Computed values

With r2SCAN meta-GGA, we obtain for CrB4 [#71] a Cr 3d orbital occupancy per atom of 5.2, a centre of gravity of the occupied Cr 3d states with respect to the Fermi energy of -3.04 eV, a B 2p orbital occupancy per atom of 2.3 and a centre of gravity of the occupied B 2p states with respect to the Fermi energy of -5.56 eV.
Calculations on C12H18O5 [P-1] with r2SCAN+rVV10 yield a C 2p orbital occupancy per atom of 2.8, a centroid of the occupied C 2p PDOS (E_VBM = 0) of -4.33 eV, a H 1s orbital occupancy per atom of 0.7, a centroid of the occupied H 1s PDOS (E_VBM = 0) of -4.59 eV, an O 2p orbital occupancy per atom of 4.4 and a centroid of the occupied O 2p PDOS (E_VBM = 0) of -3.90 eV.